Bi₂Te₂Se₀.₆S₀.₄ (R3̄m, No. 166), substitutionally disordered alloy
functional: HSE06
calculated band gap bowing parameter: 0.09 eV